Calculated properties

Calculations on cubic cesium calcium indium chloride (Cs4Ca3InCl12) [Im-3m, cubic] with r²SCAN+rVV10 yield a net magnetization of 0.00 μB/atom.